Computed values

[r2SCAN] W₇Re (space group C2/m, #12): unit-cell volume (Z = 2) = 252.3 Å³
[HSE06] Sc₅Pb₄ (space group C2/m, #12): unit-cell volume = 436.5 Å³, number of atoms in the cell = 18, volume per atom = 24.25 Å³
[HSE06+D3] B2 ZrCo (space group Pm-3m): unit-cell volume (2 atoms) = 32.38 Å³
[optB86b-vdW] Cs3Sb2Br9 (space group P-3m1): unit-cell volume (Z = 1) = 515.3 Å³, volume per atom = 36.81 Å³
[r2SCAN+D3(BJ)] CuRuI₆ (space group C2/m, #12): unit-cell volume = 512.6 Å³, number of formula units Z = 2
[SCAN] tungsten mononitride (space group P6₃mc, #186): unit-cell volume (4 atoms) = 46.09 Å³
[r2SCAN] NbNi (space group Cmcm, #63): unit-cell volume (Z = 4) = 114.0 Å³
[r2SCAN] lithium oxide (space group P4₂/mnm, #136): unit-cell volume (Z = 2) = 55.98 Å³
[r2SCAN] tetragonal rutile tin dioxide: unit-cell volume (Z = 2) = 72.87 Å³
[PBEsol] HfGa₁₂ (space group Fm3̄m, #225) (remark: doubtful: two programs disagree under PBEsol): unit-cell volume = 1144 Å³, number of formula units Z = 4
[MACE-MPA-0 (machine-learned potential)] La₄AgPdSn₈ (space group Cm, #8): unit-cell volume = 778.2 Å³, number of atoms in the cell = 28
[r2SCAN] TaSiAs (space group P4/nmm, #129): unit-cell volume (Z = 2) = 93.36 Å³